First-principles data

* Pt-Cu compound Pt₇Cu₂ in P-31m, no. 162: r2SCAN calculated band gap with spin-orbit coupling 0.00 eV
* Be8Cd7PbSn16P32 in P-4: r2SCANh calculated band gap with spin-orbit coupling 0.49 eV, density 4.53 g/cm³, energy above competing phases 55 meV/atom
* Ba4PbSbO8 in Cmmm: r2SCAN calculated band gap with spin-orbit coupling 0.00 eV
* CuGa0.25B0.75S2 in I-42d, random alloy: HSE06 calculated band gap with spin-orbit coupling 2.84 eV
* Ti5Pt3 in P63/mcm: r2SCAN calculated band gap with spin-orbit coupling 0.00 eV
* Cs₂KTl₂Br₇ (cesium potassium thallium bromide) in I4/mmm, no. 139: HSE06 calculated band gap with spin-orbit coupling 0.00 eV
* NiPt₅P (nickel platinum phosphide) in P4/mmm, no. 123: r2SCAN calculated band gap with spin-orbit coupling 0.00 eV
* Mg-In-Sn compound MgInSn₆ in P4/mmm, no. 123: r2SCAN calculated band gap with spin-orbit coupling 0.00 eV
* Y-Sc-Ni-Ir compound YScNiIr in F-43m, no. 216: r2SCAN calculated band gap with spin-orbit coupling 0.00 eV
* AgBi₂TeS₃ in R-3m, no. 166: HSE06 calculated band gap with spin-orbit coupling 0.00 eV
* Nb₂AlSb₃ (niobium aluminum antimonide) in P-4m2, no. 115: r2SCAN calculated band gap with spin-orbit coupling 0.00 eV